DFT results

When Ti₂BiKO₆ (space group No. 123) is calculated with PET-OMat-S (machine-learned potential), the volume of the unit cell is 121.5 Å³, the number of formula units Z is 1 and the volume per atom is 12.15 Å³. When TiSi₂O₆ (space group No. 5) is calculated with r2SCAN+D3(BJ), the volume of the unit cell (Z = 2) is 249.3 Å³. We ran r²SCAN on Pt₃Ta (space group No. 221) and found that its volume of the unit cell (4 atoms) is 62.60 Å³ and its volume per atom is 15.65 Å³. We ran r²SCAN on Ag₄PdSr (space group No. 187) and found that its volume of the unit cell (6 atoms) is 124.9 Å³. When OsGe (space group No. 198) is calculated with r²SCAN, the volume of the unit cell (Z = 4) is 117.9 Å³ and the volume per atom is 14.74 Å³. When TaNbO5 (space group Pmc21) is calculated with GGA-PBE, the volume of the unit cell is 249.9 Å³ and the number of atoms in the cell is 14. We ran DFT-LDA on InCsSe₂ (space group No. 119) and found that its volume of the unit cell is 245.1 Å³ and its number of atoms in the cell is 8. We ran r2SCAN-L on CoPdHfSi₂ (space group No. 119) and found that its volume of the unit cell is 144.1 Å³ and its number of formula units Z is 2.